Computed values

orthorhombic dithorium oxide phosphate (space group Cmce, no. 64), (201) facet, outermost layer O (out of ThO), subsurface half a plane of O, OP, Th (out of ThO) and O | r2SCAN meta-GGA | surface energy γ: 0.8 J/m2
rhombohedral Ga4 La3 (space group R-3, no. 148), (21-30) facet | r2SCAN meta-GGA | surface energy γ: 0.9 J/m2
orthorhombic Ca2 Mg1 Pt2 (space group Immm, no. 71), (011) facet, outermost layer half a plane of Mg, subsurface Pt | r2SCAN meta-GGA | surface energy γ: 1.0 J/m2
tetragonal Cr2 Ga4 Lu1 (space group I4/mmm, no. 139), (110) facet | r2SCAN meta-GGA | surface energy γ: 1.2 J/m2